First-principles data

Compound & Space group & Method & Result \\
\hline
TiBiAsO$_5$ & P-1 & r2SCAN+rVV10 & cell volume (16 atoms) 222.7 Å³ \\
Nb5Ni2Os11 & Cmmm & r2SCAN meta-GGA & cell volume (36 atoms) 528.1 Å³ \\